First-principles data

Rb3Cr(OH)6 (R-3c) | r2SCAN+U | Néel point: 1.0 K | magnetic ordering temperature in the mean-field approximation: 4.0 K | Curie-Weiss temperature θCW: -4.0 K | width of the magnon spectrum: 0.69 meV | speed of the fastest magnons: 0.59 km s⁻¹ | spin-wave velocity along the slowest direction: 0.09 km s⁻¹
RhPtSr2O6 (C2/m, No. 12) | r²SCAN | Néel point: 25 K | magnetic ordering temperature in the mean-field approximation: 45 K | Curie-Weiss temperature θCW: -22 K | width of the magnon spectrum: 29 meV | speed of the fastest magnons: 16 km s⁻¹
RuMnV4 (P4/mmm, No. 123) | r²SCAN | Néel point: 1310 K | magnetic ordering temperature in the mean-field approximation: 2120 K | Curie-Weiss temperature θCW: -3680 K | width of the magnon spectrum: 680 meV | speed of the fastest magnons: 170 km s⁻¹
FeMgCuLaO6 (Pc, No. 7) | r2SCAN+U | Néel point: 49 K | magnetic ordering temperature in the mean-field approximation: 77 K | Curie-Weiss temperature θCW: -0.71 K | width of the magnon spectrum: 15 meV | speed of the fastest magnons: 4.2 km s⁻¹ | spin-wave velocity along the slowest direction: 1.7 km s⁻¹
Pd3InO6 (Cmmm) | r²SCAN | Néel point: 55 K | magnetic ordering temperature in the mean-field approximation: 89 K | Curie-Weiss temperature θCW: 70 K | width of the magnon spectrum: 269 meV
ZrPdF6 (R-3, No. 148) | r²SCAN | Néel point: 17 K | magnetic ordering temperature in the mean-field approximation: 23 K | Curie-Weiss temperature θCW: -28 K | width of the magnon spectrum: 6.5 meV | speed of the fastest magnons: 4.5 km s⁻¹
RhLa4LiO8 (Cmmm, No. 65) | r²SCAN | Néel point: 19 K | magnetic ordering temperature in the mean-field approximation: 47 K | Curie-Weiss temperature θCW: -45 K | width of the magnon spectrum: 12 meV | speed of the fastest magnons: 8.6 km s⁻¹
BaAuF6 (P-1) | r²SCAN | Néel point: 6.3 K | magnetic ordering temperature in the mean-field approximation: 19 K | Curie-Weiss temperature θCW: -19 K | width of the magnon spectrum: 10 meV | speed of the fastest magnons: 10 km s⁻¹ | spin-wave velocity along the slowest direction: 0.32 km s⁻¹